Computed values

crystal	space group	functional	result
rhombohedral Br₆SnTl₃	R3̄, #148	r2SCAN+rVV10	energy above the ground-state hull 64 meV atom⁻¹; cohesive energy of the solid 2.79 eV/atom; ρ 5.68 g/cc; formation energy per atom including spin-orbit coupling -0.798 eV/atom
Na2Cl3F6	C2/c	r2SCAN meta-GGA	energy above the ground-state hull 40 meV atom⁻¹; cohesive energy of the solid 2.44 eV/atom; ρ 2.28 g/cc
CsRb2AcF6	C2/m	r2SCAN meta-GGA	energy above the ground-state hull 88 meV atom⁻¹; cohesive energy of the solid 4.58 eV/atom; ρ 4.24 g/cc; formation energy per atom including spin-orbit coupling -3.478 eV/atom
Zn3InAlO6	R3m	r2SCAN meta-GGA	energy above the ground-state hull 33 meV atom⁻¹; cohesive energy of the solid 4.55 eV/atom; ρ 5.73 g/cc